First-principles data

compound, space group, system, theory, remark, result, measured
ordered BaHf0.5Ti0.5O3, P4mm, "vacant barium site (Vac_Ba), Δμ at the growth limit of lowest defect ΔH_f", r²SCAN with HSE06 band edges, -, formation energy (E_F = E_g/2) 0.89 eV, -
Rb3CeBi2Se6, C2/m, -, r²SCAN+rVV10, -, hull distance 0.0 meV atom⁻¹; energy of cohesion 3.63 eV per atom; ρ 5.56 g/cm³; formation energy with SOC -1.232 eV per atom, -
SrPbAlGeO6, F-43m, -, r²SCAN+rVV10, -, volume 11 Å^3/atom, -
P63/mmc Tm(10-10) on Fm-3m BaTe(100), -, -, r²SCAN+rVV10, this method failed a lab check: work of separation, separation work 0.831 J m-2, -
high-pressure delta-V2O5, -, -, HSE06, -, computed energy gap 2.6 eV, "V2O5 (orthorhombic, Pmmn): band gap = 2.24 eV (semiconducting state, below transition temperature)"
K2SCl6, C2/m, -, PBEsol+D3, doubtful, hole effective mass (harmonic mean over directions) 1.971 mₑ, -
TaB2, R-3m, -, r2SCAN, -, elastic stiffness coefficient c13 118.8 GPa; elastic stiffness coefficient c33 737.5 GPa; elastic stiffness coefficient c44 212.5 GPa; VRH Poisson's ratio 0.208; longitudinal acoustic velocity (polycrystalline average) 6.955 km s⁻¹; transverse sound velocity v_t of the polycrystalline aggregate 4.221 km s⁻¹, -
monoclinic HfO2, P21/c, copper interstitial paired with a lutetium-for-hafnium substitution (Cu_i–Lu_Hf), HSE06, -, metastable ε(0/-) − E_v 5.16 eV; metastable E_c − ε(0/-) 0.53 eV; metastable ε(-/2-) − E_v 4.89 eV; metastable E_c − ε(-/2-) 0.80 eV, -
ordered K0.5Li0.5AlCl4, R-3, -, r²SCAN+rVV10, -, number of electrons in occupied 3p states per K atom 6.0; barycentre of the filled part of the K 3p band referenced to the valence band edge E_v -11.41 eV; number of electrons in occupied 3p states per Al atom 1.5; number of electrons in occupied 3p states per Cl atom 5.5; barycentre of the filled part of the Cl 3p band referenced to the valence band edge E_v -1.29 eV, -
C14H14Cl2N2OZn, P-1, under an applied pressure of 2 GPa, HSE06+D3(BJ), doubtful, hole effective mass (harmonic mean over directions) 1.704 mₑ, -
TiMo2Ga, Ama2, -, r2SCAN, -, nearest-neighbour bond length d(Ti–Mo) 2.45 Å; d_NN(Mo–Mo) 2.50 Å; nearest-neighbour bond length d(Ti–Ga) 2.74 Å, -
ScIr4Ge2, P42/mnm, -, r2SCAN, -, "unscreened Drude plasma energy 3.44 eV; minimum principal-axis bare plasma energy ħω_p,min 3.01 eV; energy of the lowest-lying plasmon 16.52 eV; solar absorptance of an opaque sample 44 %; luminous transmittance of a 10 nm thick film 17 %; spectral extent of optical hyperbolicity 0.00 eV", -
CoSe2, C2/m, -, r2SCAN, -, 11 component of the elastic stiffness tensor in Voigt notation 229 GPa; 12 component of the elastic stiffness tensor in Voigt notation 56.5 GPa; 13 component of the elastic stiffness tensor in Voigt notation 60.7 GPa; 22 component of the elastic stiffness tensor in Voigt notation 200 GPa; 23 component of the elastic stiffness tensor in Voigt notation 48.2 GPa; 33 component of the elastic stiffness tensor in Voigt notation 146 GPa, -
ZrRuBr6, P31m, -, TM, doubtful: it includes the strain energy of another functional's geometry, ΔE_f -1.2 eV per atom, -
Hf2ON2, P1, -, r2SCAN, -, 11 component of the elastic stiffness tensor in Voigt notation 386 GPa; 12 component of the elastic stiffness tensor in Voigt notation 148 GPa; 13 component of the elastic stiffness tensor in Voigt notation 148 GPa; 22 component of the elastic stiffness tensor in Voigt notation 372 GPa; 23 component of the elastic stiffness tensor in Voigt notation 152 GPa; 33 component of the elastic stiffness tensor in Voigt notation 373 GPa, -
InSb2Se4Cl, C2/m, -, "r²SCAN, of the electrons alone, at long wavelengths", -, birefringence Δn 0.570; refractive index n 3.271, -
PbO, Fm-3m, lattice parameters set to BaO values, N12, -, bulk modulus K 39 GPa, unstrained PbO (phase not stated): bulk modulus = 23.1 GPa
HfCuSn, P63mc, -, r2SCAN, -, bulk modulus K 115 GPa, -
β-Ga2O3, C2/m, nitrogen-for-oxygen substitution paired with an aluminum-for-gallium substitution (N_O–Al_Ga), r2SCAN, -, ε(+/0) − E_v 0.58 eV; ε(0/-) − E_v 1.77 eV, -
LaxBi1−xAlO3 (x = 0.5)/LaAlO3 heterostructure (substrate: La0.5Bi0.5AlO3(001)), -, -, a dielectric-dependent hybrid + spin-orbit coupling, this method failed a lab check: barrier for electrons, conduction band offset (LaAlO3 relative to La0.5Bi0.5AlO3) 1.162 eV, -
KCeP4O12, P21, -, r²SCAN+U, -, 46 component of the elastic stiffness tensor in Voigt notation -2.7 GPa, -
Ta5Cu, C2/m, -, HSE06, -, computed energy gap 0.0 eV, -
SnO2(101) [P42/mnm] covered by NaN3(01-12) [R-3m], -, -, r²SCAN+rVV10 with HSE06 band edges, -, valence band offset (NaN3 relative to SnO2) 0.751 eV; conduction band offset (NaN3 relative to SnO2) 3.13 eV, -
Sr2MnGaO5, Ima2, -, r²SCAN + spin-orbit coupling, -, μ_orb of Mn (spins ∥ a) -0.023 μ_B, -